r2SCAN+rVV10 gives Pr₃PtI₃ in I4₁32 (remark: 4f levels left out) an energy above hull of 0.0 meV/atom, a states at Fermi level of 0.56 per eV per atom, an unenhanced Sommerfeld coefficient of 9.24 mJ/(mol K²), a density of 6.79 g/cm³ and a formation energy with spin-orbit coupling of -1.411 eV/atom.
r2SCAN predicts that Ba2CuUO6 in I4/m has a vibrational entropy (50 K) of 30 J/(mol K), a vibrational entropy (100 K) of 90 J/(mol K), a vibrational entropy (200 K) of 195 J/(mol K), a vibrational entropy (298 K) of 274 J/(mol K), a vibrational entropy (600 K) of 433 J/(mol K) and a vibrational entropy (1000 K) of 557 J/(mol K).
r2SCAN predicts that V₂RhPd in P4/mmm has an energy above hull of 70 meV/atom, a cohesive energy of 5.03 eV/atom, a states at Fermi level of 0.81 per eV per atom, an unenhanced Sommerfeld coefficient of 7.60 mJ/(mol K²) and a density of 9.38 g/cm³.
r2SCAN gives Al₅AsSb₄ in I-4m2 a lowest optical phonon at the zone centre (negative if imaginary) of 54.22 cm⁻¹, a mean linear thermal expansion coefficient at 300 K of 3.844 10⁻⁶/K, a mean Grüneisen parameter at 300 K of 0.510, a heat capacity at constant pressure at 300 K of 226.2 J/(mol K) and an entropy at 298.15 K of 318.9 J/(mol K).
r2SCAN gives NaAmBO₃ in C2/m an energy above hull of 34 meV/atom, a cohesive energy of 5.59 eV/atom, a states at Fermi level of 0.06 per eV per atom, an unenhanced Sommerfeld coefficient of 0.90 mJ/(mol K²), a density of 7.34 g/cm³ and a formation energy with spin-orbit coupling of -2.543 eV/atom.
r2SCAN gives WCr₂₂C₆ in Fm-3m an energy above hull of 137 meV/atom, a cohesive energy of 4.37 eV/atom, a states at Fermi level of 0.59 per eV per atom, an unenhanced Sommerfeld coefficient of 40.6 mJ/(mol K²), a density of 7.54 g/cm³ and a formation energy with spin-orbit coupling of 0.123 eV/atom.
PET-OMAD-S (machine-learned potential) gives Ti6In2CN in Fm-3m a mean linear thermal expansion coefficient at 300 K of 8.114 10⁻⁶/K, a mean Grüneisen parameter at 300 K of 1.480, a heat capacity at constant pressure at 300 K of 214.2 J/(mol K) and an entropy at 298.15 K of 250.0 J/(mol K).
r2SCAN+rVV10 predicts that Zr₂TiS₆ in C2/m has a vibrational entropy (50 K) of 23.4 J/(mol K), a vibrational entropy (100 K) of 72.9 J/(mol K), a vibrational entropy (200 K) of 174.6 J/(mol K), a vibrational entropy (298 K) of 250.2 J/(mol K), a vibrational entropy (600 K) of 398.7 J/(mol K) and a vibrational entropy (1000 K) of 511.2 J/(mol K).
r2SCAN predicts that Ti₂Ni₃Ir₃ in Pmmm has an energy above hull of 12 meV/atom, a cohesive energy of 6.21 eV/atom, a states at Fermi level of 0.53 per eV per atom, an unenhanced Sommerfeld coefficient of 10.08 mJ/(mol K²), a density of 13.6 g/cm³ and a formation energy with spin-orbit coupling of -0.624 eV/atom.
r2SCAN gives ZrNiCu in I4mm an energy above hull of 72 meV/atom, a cohesive energy of 5.02 eV/atom, a states at Fermi level of 0.42 per eV per atom, an unenhanced Sommerfeld coefficient of 2.97 mJ/(mol K²) and a density of 8.01 g/cm³.
PBEsol+DMFT predicts that VP₂ in C2/m has an electronic heat capacity coefficient γ of 0.978 mJ/(mol K²).
r2SCAN predicts that Ca₂RuIr₃Ge₄ in P-4m2 has an energy above hull of 52 meV/atom, a cohesive energy of 5.39 eV/atom, a states at Fermi level of 0.42 per eV per atom, an unenhanced Sommerfeld coefficient of 9.9 mJ/(mol K²), a density of 9.67 g/cm³ and a formation energy with spin-orbit coupling of -0.639 eV/atom.
r2SCAN gives Mn₅Fe in Cmmm a cohesive energy of 3.42 eV/atom, a states at Fermi level of 0.51 per eV per atom and an unenhanced Sommerfeld coefficient of 7.26 mJ/(mol K²).
r2SCAN gives MgPt₃Cu₂ in Cmmm an energy above hull of 30 meV/atom, a cohesive energy of 4.85 eV/atom, a states at Fermi level of 0.40 per eV per atom, an unenhanced Sommerfeld coefficient of 5.70 mJ/(mol K²), a density of 14.47 g/cm³ and a formation energy with spin-orbit coupling of -0.400 eV/atom.
PBEsol+DMFT predicts that the (10-10) surface of TiCoAl in P-62m (8.0 Å film) has an electronic heat capacity coefficient γ of 9.255 mJ/(mol K²).
r2SCAN gives CrNiPt₂ in P4/mmm an energy above hull of 28 meV/atom, a cohesive energy of 5.16 eV/atom, a states at Fermi level of 0.75 per eV per atom, an unenhanced Sommerfeld coefficient of 7.04 mJ/(mol K²), a density of 15.22 g/cm³ and a formation energy with spin-orbit coupling of -0.279 eV/atom.
PBEsol+DMFT predicts that TiNbSi₄(110) surface in C2/m (10.2 Å thick film) has an electronic heat capacity coefficient γ of 7.482 mJ/(mol K²).
r2SCAN+rVV10 predicts that amorphous 41.9SnO₂·20.3In₂O₃·14.9Ga₂O₃·23WO₃ (remark: a learned potential made the glass) has a vibrational entropy at 300 K of 2.49 k_B per atom and a zero-point energy of 68.8 meV/atom.
r2SCAN gives Mg₂MnPd₆ in P4₂/mnm an energy above hull of 20 meV/atom, a cohesive energy of 3.99 eV/atom, a states at Fermi level of 0.34 per eV per atom, an unenhanced Sommerfeld coefficient of 7.11 mJ/(mol K²) and a density of 9.04 g/cm³.
r2SCAN+rVV10 predicts that RbMgP in P4/nmm has a vibrational entropy (50 K) of 12.6 J/(mol K), a vibrational entropy (100 K) of 35.1 J/(mol K), a vibrational entropy (200 K) of 73.2 J/(mol K), a vibrational entropy (298 K) of 99.9 J/(mol K), a vibrational entropy (600 K) of 150.0 J/(mol K) and a vibrational entropy (1000 K) of 187.8 J/(mol K).
r2SCAN gives BaRh₃P₂ in C2/m an energy above hull of 58 meV/atom, a cohesive energy of 5.12 eV/atom, a states at Fermi level of 0.49 per eV per atom, an unenhanced Sommerfeld coefficient of 6.90 mJ/(mol K²) and a density of 7.53 g/cm³.
r2SCAN+rVV10 predicts that La4SbAsSe2 in P2/m has an energy above hull of 17 meV/atom, a cohesive energy of 5.52 eV/atom, a states at Fermi level of 0.40 per eV per atom, an unenhanced Sommerfeld coefficient of 7.60 mJ/(mol K²), a density of 6.27 g/cm³ and a formation energy with spin-orbit coupling of -1.996 eV/atom.
r2SCAN predicts that Sc₂Ni₁₂Ge₇ in P-6 has an energy above hull of 0.0 meV/atom, a cohesive energy of 4.79 eV/atom, a states at Fermi level of 0.38 per eV per atom, an unenhanced Sommerfeld coefficient of 18.7 mJ/(mol K²) and a density of 7.93 g/cm³.
r2SCAN gives YCu₃Si₂ in C2/m an energy above hull of 56 meV/atom, a cohesive energy of 4.66 eV/atom, a states at Fermi level of 0.25 per eV per atom, an unenhanced Sommerfeld coefficient of 3.60 mJ/(mol K²) and a density of 6.13 g/cm³.